Calculations on LaAsS (space group Pnma, No. 62) with r²SCAN+rVV10 yield a unit cell volume (12 atoms) of 284.5 Å³ and a volume per atom of 23.71 Å³.
Calculations on L11 PdAg with MACE-MPA-0 (machine-learned potential) yield a cell volume V (hexagonal axes, 6 atoms) of 98.99 Å³.